With DFT-PBEsol, we obtain for HfZrCr2Mo2 (#44) a unit cell volume of 193.1 Å³, a number of atoms in the cell of 12 and a volume per atom of 16.09 Å³.

Calculations on SrPd2Ge2 (#139) with DFT-r2SCAN yield a unit cell volume of 199.2 Å³ and a number of formula units Z of 2.

Calculations on YCo2P2 (I4/mmm) with DFT-PBEsol yield a unit cell volume (Z = 2) of 133.6 Å³.

Calculations on Sn2SSe3 (#8) with HSE06+D3 yield a unit cell volume of 619.9 Å³ and a number of atoms in the cell of 24.

Calculations on La2Au6Si (#164) with DFT-PBEsol yield a unit cell volume (9 atoms) of 184.7 Å³.

With r2SCANh, we obtain for La2S3 (#62) a unit cell volume (Z = 4) of 504.6 Å³.

With PET-MAD-S 1.6 (machine-learned potential), we obtain for Hf2Au2CuZnAl2 (#115) a unit cell volume of 133.0 Å³ and a number of atoms in the cell of 8.

With DFT-PBEsol, we obtain for Sc2YN3 (#139) a unit cell volume (Z = 2) of 147.8 Å³ and a volume per atom of 12.32 Å³.

With DFT-r2SCAN, we obtain for GaP (P-6m2) a unit cell volume (Z = 1) of 34.87 Å³.

With PET-OMAD-S (machine-learned potential), we obtain for In4AlAs3PSb (#1) a unit cell volume of 275.1 Å³, a number of atoms in the cell of 10 and a volume per atom of 27.51 Å³.

With DFT (LDA), we obtain for MgZn5STe5 (#156) a unit cell volume of 316.1 Å³ and a number of atoms in the cell of 12.

Calculations on ScHf2Pt3 (#123) with DFT (LDA) yield a unit cell volume of 103.4 Å³ and a number of atoms in the cell of 6.

Calculations on AgCuO4 (Amm2) with MACE-MPA-0 (machine-learned potential) (remark: doubtful: it relaxed to a cell whose proportions differ from the given one's by over 8%) yield a unit cell volume of 146.5 Å³, a number of formula units Z of 2 and a volume per atom of 12.21 Å³.

With DFT-r2SCAN, we obtain for Ba3ZrRu2O9 (#194) a unit cell volume (Z = 2) of 417.0 Å³ and a volume per atom of 13.90 Å³.

Calculations on sillenite-type Bi12SiO20 with SCAN yield a unit cell volume of 1036 Å³, a number of formula units Z of 2 and a volume per atom of 15.70 Å³.

Calculations on Ga2Al3 (#123) with DFT-r2SCAN yield a unit cell volume (5 atoms) of 84.75 Å³.

With DFT-r2SCAN, we obtain for Ta19Nb4Pb2 (P4/mmm) a unit cell volume of 474.2 Å³ and a number of formula units Z of 1.

With DFT-PBEsol, we obtain for CoAuBi3 (#11) a unit cell volume of 238.4 Å³ and a number of atoms in the cell of 10.

With r2SCAN+rVV10, we obtain for TlGaTe2 (#140) a unit cell volume of 477.6 Å³ and a number of formula units Z of 4.

With DFT-PBEsol, we obtain for Ga4SnSb2Se (#121) a unit cell volume of 441.5 Å³ and a number of atoms in the cell of 16.

With DFT-r2SCAN, we obtain for SiBAsO6 (C2) a unit cell volume (36 atoms) of 442.4 Å³ and a volume per atom of 12.29 Å³.

With DFT-r2SCAN, we obtain for CaGa2P2 (P63/mmc) a unit cell volume (Z = 2) of 209.6 Å³.

Calculations on YCr4C4 (#87) with DFT-r2SCAN yield a unit cell volume of 194.4 Å³, a number of atoms in the cell of 18 and a volume per atom of 10.80 Å³.

With SOGGA, we obtain for Ca3Hg2As4 (C2/m) a unit cell volume (18 atoms) of 411.2 Å³ and a volume per atom of 22.84 Å³.